Simulation summary

We ran r2SCAN meta-GGA on Zn2Ni3Th (P6/mmm) and found that its formation energy is -0.34 eV per atom.

When Pt3Ti (C2/m) is calculated with r2SCAN meta-GGA, the formation energy is -0.87 eV per atom.

When Fe5NiLi3F18 (P321) is calculated with r2SCAN+U, the formation energy is -2.68 eV per atom.

We ran r2SCAN+rVV10 on Sc2Cs3Br9 (R-3m) and found that its formation energy is -2.06 eV per atom.